First-principles data

RhAsSe (No. 198), at 600 K
functional: DFT (r2SCAN)
κL: 13 W/(m·K)
κ_lat without phonon-isotope scattering: 13 W/(m·K)
lattice thermal conductivity of a polycrystal with 100 nm grains: 8.7 W/(m·K)
phonon thermal diffusivity: 5.6 mm²/s
isochoric heat capacity per unit volume: 2.29 MJ/(m³ K)
heat-capacity-weighted anharmonic linewidth (% of frequency): 0.42